K3O(N3) [Cc] by r²SCAN+rVV10 => unit cell volume (Z = 4) 537.6 Å³
TiWN [P3m1] by PBEsol => unit cell volume 35.76 Å³, number of atoms in the cell 3
Ba$_{4}$Si$_{2}$SeS$_{7}$ [P1, no. 1] by PBEsol => conventional cell volume 369.0 Å³, number of formula units Z 1
PuCBr [C2/m, no. 12] by r²SCAN+rVV10 => volume of the conventional unit cell 260.5 Å³, number of formula units Z 4, volume per atom 21.71 Å³
CsRbOsO$_{4}$ [I$\bar{4}$, no. 82] by SevenNet-0+D3(BJ) (machine-learned potential) (remark: doubtful: it relaxed to a cell whose proportions differ from the given one's by over 8%) => unit cell volume (14 atoms) 407.0 Å³
In$_{2}$SnS$_{4}$ [Pnma, no. 62] by r²SCAN+rVV10 => unit cell volume (Z = 4) 616.0 Å³
TiSn$_{2}$S$_{4}$Se$_{2}$ [C2/m, no. 12] by PBE+D3(BJ) => volume of the unit cell 398.0 Å³, number of formula units Z 2
Pb3SnTe4 [C2/m] by PBEsol => unit cell volume (16 atoms) 525.6 Å³